Simulation summary

We ran r2SCAN on MgCuAl2 (space group Cmcm) and found that its temperature coefficient of resistivity at 300 K is 0.40 % per K, its electrical resistivity at 77 K is 0.65 μΩ·cm, its lowest 8 nm nanowire resistivity among the three axes at 300 K is 15 μΩ·cm, its 300 K current-weighted mean free path of conduction electrons is 21 nm, its Drude relaxation time at 300 K is 18 fs and its electronic thermal conductivity from the Wiedemann–Franz law at 300 K is 120 W/(m K).